formula & space group & system & functional & remark & result \\
\hline
Chevrel-phase SrMo$_{6}$S$_{8}$ & - & - & DFT-PBE & - & density 5.28 g/cm³; energy above the convex hull of competing phases -5 meV/atom; E$_{coh}$ 5.18 eV/atom; total density of states (TDOS) at E$_{F}$ 0.76 per eV per atom \\
Se2 Sn1 Zn1 & Pm & - & DFT-PBE & doubtful: it includes the strain energy of another functional's geometry & enthalpy of formation -0.44 eV/atom \\
Na2 O6 Tc1 W1 & P2$_{1}$/c & - & r²SCAN+U & - & density 6.24 g/cm³; energy above the convex hull of competing phases 31 meV/atom; total density of states (TDOS) at E$_{F}$ 0.10 per eV per atom \\
B2 N4 Nd3 & Immm & - & DFT-r2SCAN & 4f moments left out & magnetic moment 0.00 μ_B/atom \\
lithium hexafluoroaluminate (Li$_{3}$AlF$_{6}$) & R$\bar{3}$ & - & DFT-PBEsol & - & density 2.86 g/cm³ \\
La1 Rh1 Si1 & I4$_{1}$md & - & DFT-r2SCAN & - & volume per atom 21.8 Å³/atom \\
B4 Er3 Ir11 & P6/mmm & - & DFT-PBE & - & density 16.52 g/cm³; energy above the convex hull of competing phases 45 meV/atom; total density of states (TDOS) at E$_{F}$ 0.68 per eV per atom \\
Cu1 K2 P1 & Cmcm & - & r²SCAN+rVV10 & - & magnetic moment 0.00 μ_B/atom \\
Al5 Mo1 Ti2 & P4/mmm & - & PET-OMAD-S (machine-learned potential) & - & volume per atom 15.3 Å³/atom \\
Ag2PtCl6 & Fm-3m & - & DFT-PBEsol & without LO-TO splitting & ω$_{max}$(Γ) 379 cm-1 \\
cubic perovskite cesium cadmium fluoride & Pm$\bar{3}$m & gap: HSE06, wavelength: 589, thickness: 500 & an independent-particle absorption spectrum (r²SCAN, shifted to HSE06's gap) & on HSE06's gap & linear absorption coefficient at a wavelength of 589 nm 0.00 per μm; photovoltaic efficiency limit for an absorber thickness of 500 nm 0.0 %; refractive index at 589 nm 1.58; birefringence at 589 nm 0.000; Abbe value 72.5 \\
CsCl-type AgCd & - & -2.4% uniaxial deformation along [111] & DFT-r2SCAN & doubtful & strain-induced change in total energy 4.249 meV/atom \\
Al2 Ga2 La1 & I4/mmm & - & DFT-r2SCAN & - & enthalpy of formation -0.55 eV/atom \\
B4 Cr1 Li1 & P6/mmm & - & DFT-r2SCAN & - & bulk modulus B 144 GPa \\
LiAuAl & P63/mmc & - & DFT-r2SCAN & - & total solar absorptance of a smooth, flat surface 22 %; plasmonic quality factor −ε$_{1}$/ε$_{2}$ at 300 nm 0.89; spectral reflectance at 300 nm 58 %; daylight transmittance at a film thickness of 10 nm 28 % \\
B1 In3 Sb4 & P$\bar{4}$3m & - & DFT-PBEsol & - & electronic density of states near the Fermi level (within about 0.2 eV) 0.088 states/eV per atom; Hill-averaged shear modulus G$_{H}$ 23.85 GPa; Hill Young's modulus E$_{H}$ 62.00 GPa; elastic tensor component C$_{11}$ 73.34 GPa; elastic tensor component C$_{12}$ 40.69 GPa; elastic tensor component C$_{44}$ 30.76 GPa \\